Calculated properties

CsCu₄As₂ [R3̄m]; r2SCAN meta-GGA; unit-cell volume (hexagonal axes): 408.9 Å³; number of atoms in the cell: 21
Cu3Au-type HfPt₃; r2SCAN meta-GGA; unit-cell volume: 64.34 Å³; number of atoms in the cell: 4; volume per atom: 16.08 Å³
Pb₃ZnS₂Se₂ [P3m1]; r2SCAN meta-GGA; unit-cell volume: 254.5 Å³; number of atoms in the cell: 8
HfTiNb₂Se₈ [C2/m]; optPBE-vdW; unit-cell volume: 567.8 Å³; number of formula units Z: 2